Calculated properties

When triclinic C₁₂H₁₂CuN₂O₈ [P1̄, #2] is calculated with r2SCAN+rVV10, the splitting between the top valence band and the next same-spin band is 0.80 eV and the depth of the opposite-spin valence-band top below the VBM is 0.34 eV.